Simulation summary

According to DFT (r2SCAN), ordered Sr₂In₀.₅Al₀.₅ (space group P-1) has a density of electronic states at ε_F of 0.42 per eV per atom.

According to r2SCANh, BaCd₁₅Be₈O₂₄ (space group P1) has a theoretical E_g (with SOC) of 2.12 eV, a mass per unit volume of 6.48 g/cm³ and an energy above the lowest-energy combination of other phases of 97 meV per atom.

According to r2SCAN shifted to the HSE06 gap, Ca₂Ag₂IrO₆ (space group C2/m) has a theoretical optical absorption onset relative to E_g of 0.15 eV, a direct optical absorption onset E_onset at 10 μm⁻¹ of 2.03 eV, a direct-transition absorption coefficient α(589 nm) of 15 per μm and a theoretical maximum power conversion efficiency of a 0.5 μm thick solar cell from direct absorption of 28.6 %.

At the r2SCAN+rVV10 level, Sr₂CuO₂Br₂ (space group I4/mmm) shows a phonon cut-off frequency ν_max of 539 cm-1, a highest zone-centre LO frequency of 538 cm-1, an arithmetic mean of the phonon frequencies of 200 cm-1, a Debye temperature θ_D from the average phonon frequency of 384 K, a largest gap in the phonon spectrum of 0 cm-1 and a zero-point energy (ZPE) of 37.2 meV per atom.